Computed values

formula  symmetry  functional  result
beta-H<sub>2</sub>NiO<sub>2</sub>  -  rev-vdW-DF2  unit cell volume (Z = 1) 38.02 Å³; volume per atom 7.604 Å³
LaSF  P4/nmm  CHGNet 0.3.0 (machine-learned potential)  unit cell volume (6 atoms) 115.1 Å³; volume per atom 19.18 Å³